With r²SCAN+U, we obtain for SrMg30FeO32 (P4/mmm) a magnetisation of 0.076 T. Calculations on YMoO3 (Pnma) with r²SCAN+U yield a magnetisation of 0.00 T and a lead of parallel spins over the best other order of -59 meV per magnetic atom. With r²SCAN+U, we obtain for PuRb₂Br₂Cl₄ (C2/m, No. 12) a magnetisation of 0.15 T. Calculations on CrCoAgF₆ (P3̄1c, No. 163) with r²SCAN+U yield a magnetisation of 0.56 T.